[LDA] Pb₃ZrTi₂O₉ (#99): volume of the conventional unit cell (15 atoms) = 190.8 Å³
[r2SCAN] Cs₄Sn₅ (#107): volume of the conventional unit cell = 896.2 Å³, number of atoms in the cell = 18
[LDA] Hf₄RhCd (#123): unit cell volume (Z = 1) = 114.4 Å³, volume per atom = 19.07 Å³
[r2SCAN] Zr₂Sn (#62): volume of the unit cell (12 atoms) = 268.1 Å³
[r2SCAN] Cu3Se2S (Amm2): unit cell volume (Z = 2) = 222.5 Å³
[r2SCAN+D3(BJ)] PtSTe (P-3m1): volume of the conventional unit cell = 125.1 Å³, number of formula units Z = 2, volume per atom = 20.84 Å³
[LDA] In₂CS (#115): unit cell volume = 80.68 Å³, number of atoms in the cell = 4, volume per atom = 20.17 Å³
[PBE] VGa3 (I4/mmm): conventional cell volume = 119.1 Å³, number of formula units Z = 2